{"compound": "Ta2Nb3C2N3", "space_group": "P-6m2", "method": "MACE-MPA-0 (machine-learned potential)", "lowest Γ-point phonon frequency excluding acoustic modes (imaginary reported as negative) [cm-1]": 59.80}
{"compound": "NaF2", "space_group": "C2/m", "method": "PBEsol", "lowest Γ-point phonon frequency excluding acoustic modes (imaginary reported as negative) [cm-1]": 113.0, "average high-frequency dielectric constant": 4.218, "orientationally averaged refractive index in the long-wavelength limit": 2.054}
{"compound": "Sn3Ge3Si4", "space_group": "R3m", "method": "PET-OMat-S (machine-learned potential)", "lowest Γ-point phonon frequency excluding acoustic modes (imaginary reported as negative) [cm-1]": 35.28}
{"compound": "Nb2MoRu9", "space_group": "P-3m1", "method": "HSE06", "lowest Γ-point phonon frequency excluding acoustic modes (imaginary reported as negative) [cm-1]": 102.3}
{"compound": "Co5Nb", "space_group": "Cmmm", "method": "MACE-MPA-0 (machine-learned potential)", "lowest Γ-point phonon frequency excluding acoustic modes (imaginary reported as negative) [cm-1]": 130.0}
{"compound": "AlAuTe2", "space_group": "I-42d", "method": "PBEsol", "lowest Γ-point phonon frequency excluding acoustic modes (imaginary reported as negative) [cm-1]": 22.74}
{"compound": "CoV3Ta2", "space_group": "R-3m", "method": "r2SCAN", "lowest Γ-point phonon frequency excluding acoustic modes (imaginary reported as negative) [cm-1]": 136.2}
{"compound": "Pd3Nb2", "space_group": "Immm", "system": "uniaxial [010] strain of +3%", "method": "PBEsol", "lowest Γ-point phonon frequency excluding acoustic modes (imaginary reported as negative) [cm-1]": 81.05}